Calculated properties

Compound, Symmetry, Theory, Result
Y4Ru3Pd, P4/mmm, r²SCAN, Y–Ru nearest-neighbor distance 2.94 angstrom; Y–Pd nearest-neighbor distance 2.98 angstrom
orthorhombic LaInAl, "Immm, #71", r²SCAN, minimum Al–Al interatomic distance 2.54 angstrom; In–Al nearest-neighbor distance 2.66 angstrom; La–In nearest-neighbor distance 3.45 angstrom
tetragonal V₃Mn₂Al, "P4mm, #99", r²SCAN, V–Mn nearest-neighbor distance 2.53 angstrom; Mn–Al nearest-neighbor distance 2.63 angstrom
V6Cr5Ru, Immm, r²SCAN, V–Cr nearest-neighbor distance 2.52 angstrom; V–Ru nearest-neighbor distance 2.57 angstrom
monoclinic Sc₅Ge₄, "C2/m, #12", r²SCAN, minimum Ge–Ge interatomic distance 2.60 angstrom; Sc–Ge nearest-neighbor distance 2.68 angstrom
monoclinic ordered Na₀.₅Li₁.₅RhO₃, "C2/m, #12", r²SCAN, Rh–O nearest-neighbor distance 1.95 angstrom; Li–O nearest-neighbor distance 2.04 angstrom; Na–O nearest-neighbor distance 2.25 angstrom
monoclinic C₁₀H₁₂CdN₁₀O₄S₂, "P2₁/c, #14", r2SCAN+rVV10, O–H nearest-neighbor distance 1.02 angstrom; C–H nearest-neighbor distance 1.08 angstrom; C–N nearest-neighbor distance 1.17 angstrom; C–O nearest-neighbor distance 1.23 angstrom; minimum N–N interatomic distance 1.29 angstrom; C–S nearest-neighbor distance 1.63 angstrom
tetragonal YCu₄In₆, "I4̄2m, #121", r²SCAN, minimum Cu–Cu interatomic distance 2.52 angstrom; Cu–In nearest-neighbor distance 2.55 angstrom; Y–In nearest-neighbor distance 3.28 angstrom
triclinic LiCuHg₂Br₆, "P1, #1", r2SCAN+rVV10, Cu–Br nearest-neighbor distance 2.41 angstrom; Hg–Br nearest-neighbor distance 2.64 angstrom; Li–Br nearest-neighbor distance 2.67 angstrom
cubic Fr₂AgScCl₆, "Fm3̄m, #225", r2SCAN+rVV10, Sc–Cl nearest-neighbor distance 2.49 angstrom; Ag–Cl nearest-neighbor distance 2.73 angstrom; Fr–Cl nearest-neighbor distance 3.69 angstrom
monoclinic BaAu₉Zn₃, "C2/m, #12", r²SCAN, Au–Zn nearest-neighbor distance 2.61 angstrom; Ba–Au nearest-neighbor distance 3.29 angstrom
cubic HfWMn₄, "F4̄3m, #216", r²SCAN, minimum Mn–Mn interatomic distance 2.49 angstrom; Hf–Mn nearest-neighbor distance 2.93 angstrom; W–Mn nearest-neighbor distance 2.93 angstrom
monoclinic MgNi₂Cl₆, "C2/m, #12", r2SCAN+U+rVV10, Ni–Cl nearest-neighbor distance 2.40 angstrom; Mg–Cl nearest-neighbor distance 2.47 angstrom
monoclinic Cs₃U₂NpSe₆, "C2/m, #12", r2SCAN+rVV10, U–Se nearest-neighbor distance 2.96 angstrom; Np–Se nearest-neighbor distance 2.97 angstrom; Cs–Se nearest-neighbor distance 3.59 angstrom
CaAc2H8, Immm, r²SCAN, Ca–H nearest-neighbor distance 2.28 angstrom; minimum H–H interatomic distance 2.39 angstrom; Ac–H nearest-neighbor distance 2.50 angstrom
triclinic C₁₂H₁₄MoO₃Si, "P1̄, #2", r2SCAN+rVV10, H–C nearest-neighbor distance 1.08 angstrom; C–O nearest-neighbor distance 1.16 angstrom; minimum C–C interatomic distance 1.40 angstrom; Si–C nearest-neighbor distance 1.86 angstrom; Mo–C nearest-neighbor distance 1.95 angstrom
monoclinic CaNiNpO₆, "C2/c, #15", r2SCAN+U, Ni–O nearest-neighbor distance 1.88 angstrom; Np–O nearest-neighbor distance 1.95 angstrom; Ca–O nearest-neighbor distance 2.36 angstrom
rhombohedral Nb₄GaC₂, "R3̄m, #166", r²SCAN, Nb–C nearest-neighbor distance 2.18 angstrom; Nb–Ga nearest-neighbor distance 2.84 angstrom
tetragonal YbRu₄B₄, "I4₁/acd, #142", r²SCAN, minimum B–B interatomic distance 1.80 angstrom; Ru–B nearest-neighbor distance 2.12 angstrom; Yb–Ru nearest-neighbor distance 2.89 angstrom
La3PI3, I4132, r2SCAN+rVV10, La–P nearest-neighbor distance 2.91 angstrom; La–I nearest-neighbor distance 3.28 angstrom
hexagonal Hf₂GeN, "P6₃/mmc, #194", r²SCAN, Hf–N nearest-neighbor distance 2.25 angstrom; Hf–Ge nearest-neighbor distance 2.80 angstrom
monoclinic C₁₄H₁₂Cl₂N₂O₂Os, "C2/c, #15", r2SCAN+rVV10, H–C nearest-neighbor distance 1.08 angstrom; C–O nearest-neighbor distance 1.15 angstrom; N–C nearest-neighbor distance 1.34 angstrom; minimum C–C interatomic distance 1.38 angstrom; Os–C nearest-neighbor distance 1.86 angstrom; Os–Cl nearest-neighbor distance 2.41 angstrom
triclinic AgGa₅Al₂, "P1, #1", r²SCAN, minimum Ga–Ga interatomic distance 2.66 angstrom; Ga–Al nearest-neighbor distance 2.68 angstrom; Ag–Al nearest-neighbor distance 2.73 angstrom; Ag–Ga nearest-neighbor distance 2.74 angstrom
monoclinic LiFe₂I₆, "C2/c, #15", r2SCAN+U+rVV10, Fe–I nearest-neighbor distance 2.57 angstrom; Li–I nearest-neighbor distance 2.72 angstrom